Compound & Space group & Theory & Result \\
\hline
V2RhMoO8 & C2/m & PBE+U & cell volume V (48 atoms) 596.6 Å³ \\
TlCuSe & P4/nmm & r2SCAN+rVV10 & unit cell volume 133.9 Å³; number of atoms in the cell 6 \\
ScMg$_{2}$Au$_{4}$Zn & R-3m & r2SCAN & unit-cell volume (hexagonal axes) 420.7 Å³; number of atoms in the cell 24 \\
K$_{2}$AuIn & Cmcm & r2SCAN & cell volume (16 atoms) 587.0 Å³ \\
Cd3SSe2 & Cc & r2SCAN+D3(BJ)-ATM+SOC & volume of the unit cell 654.6 Å³; number of formula units Z 4 \\
FeCo$_{2}$Pd$_{3}$ & P4/mmm & r2SCAN & cell volume 79.14 Å³; number of atoms in the cell 6 \\
Pb$_{2}$Hg$_{2}$S$_{3}$Se & R-3m & PET-OMAD-S (machine-learned potential) & volume of the unit cell (hexagonal axes) 561.1 Å³; number of atoms in the cell 24; volume per atom 23.38 Å³ \\
PdIn$_{2}$SiSe$_{6}$ & I4$_{1}$/amd & r2SCAN+rVV10 & unit cell volume 1937 Å³; number of atoms in the cell 80 \\
In$_{2}$O$_{3}$ & C2/m & SevenNet-l3i5 (machine-learned potential) & unit cell volume 383.0 Å³; number of atoms in the cell 30 \\
TiPt$_{4}$Cu & F-43m & PBEsol & cell volume 383.3 Å³; number of atoms in the cell 24 \\
Cd$_{2}$SnSe$_{2}$S$_{2}$ & P1 & HSE06 & volume of the unit cell 194.1 Å³; number of formula units Z 1 \\
VPt$_{9}$Zn$_{2}$ & P4/mmm & r2SCAN & unit cell volume 176.6 Å³; number of formula units Z 1 \\